formula & symmetry & case & theory & result \\
\hline
wurtzite ZnSe & P63mc & Se 3d core level, reference: 2H-NbSe2, in space group 194 & r2SCAN meta-GGA & core-level binding energy referenced to the VBM 53.50 eV; core-level shift 0.40 eV; initial-state CLS -0.42 eV; screening contribution to ΔEB 0.82 eV \\
Pb2ZrTiO6 & R3m & Ti 2p core level, reference: titanium, in space group 194 & r2SCAN meta-GGA & core-level binding energy referenced to the VBM 455.55 eV; core-level shift 1.75 eV; initial-state CLS 0.08 eV; screening contribution to ΔEB 1.67 eV \\
Sr₂MgGe₂O₇ melilite & - & O 1s level & HSE06 hybrid DFT & core-level binding energy referenced to the VBM 526.61 eV \\
anti-bixbyite magnesium nitride & - & N 1s level, reference: TiN, in space group 225 & r2SCAN meta-GGA & core-level binding energy referenced to the VBM 394.42 eV; core-level shift -2.75 eV; initial-state CLS -3.67 eV; screening contribution to ΔEB 0.91 eV \\
Cd1 S3 Zn2 & Cc & Cd 3d5/2 level & HSE06 hybrid DFT & core-level binding energy referenced to the VBM 401.46 eV \\
Be1 Na1 Sb1 & P6₃/mmc & Na 1s level & HSE06 hybrid DFT & core-level binding energy referenced to the VBM 1070.05 eV \\
molybdenum(III) oxide & R-3c & Mo 3d level, reference: molybdenum, in space group 229 & r2SCAN meta-GGA & core-level binding energy referenced to the VBM 228.95 eV; core-level shift 1.05 eV; initial-state CLS 0.14 eV; screening contribution to ΔEB 0.91 eV \\
As1 Ge1 Se1 & Pnna & Ge 3d level, reference: germanium, in space group 227 & r2SCAN meta-GGA & core-level binding energy referenced to the VBM 29.33 eV; core-level shift -0.03 eV; initial-state CLS -0.24 eV; screening contribution to ΔEB 0.21 eV \\
defect spinel Zn₂Ti₃O₈ & - & Ti 2p3/2 level & HSE06 hybrid DFT & core-level binding energy referenced to the VBM 455.00 eV \\
chalcopyrite-type CuPN₂ & - & N 1s level, reference: TiN, in space group 225 & r2SCAN meta-GGA & core-level binding energy referenced to the VBM 398.27 eV; core-level shift 1.10 eV; initial-state CLS -0.20 eV; screening contribution to ΔEB 1.30 eV \\
wolframite InTaO4 & P2/c & O 1s core level & HSE06 hybrid DFT & core-level binding energy referenced to the VBM 526.44 eV \\
Si2ON2 & Cmc21 & N 1s core level, reference: TiN, in space group 225 & r2SCAN meta-GGA & core-level binding energy referenced to the VBM 396.10 eV; core-level shift -1.07 eV; initial-state CLS -3.28 eV; screening contribution to ΔEB 2.21 eV \\
Nb2 O11 Sr1 V2 & Cm & Nb 3d5/2 level & HSE06 hybrid DFT & core-level binding energy referenced to the VBM 203.23 eV \\
Ba1 K2 Mn1 O8 V2 & P-3m1 & Ba 3d level, reference: barium, in space group 229 & r2SCAN meta-GGA & core-level binding energy referenced to the VBM 779.90 eV; core-level shift -0.60 eV; initial-state CLS -2.71 eV; screening contribution to ΔEB 2.12 eV \\
tantalum oxynitride & C2/m & Ta 4f level, reference: tantalum, in space group 229 & r2SCAN meta-GGA & core-level binding energy referenced to the VBM 23.56 eV; core-level shift 1.96 eV; initial-state CLS 0.57 eV; screening contribution to ΔEB 1.39 eV \\
Ag5 Cs1 Te3 & P4₂/mnm & Ag 3d level, reference: silver, in space group 225 & r2SCAN meta-GGA & core-level binding energy referenced to the VBM 368.52 eV; core-level shift 0.22 eV; initial-state CLS -0.38 eV; screening contribution to ΔEB 0.61 eV \\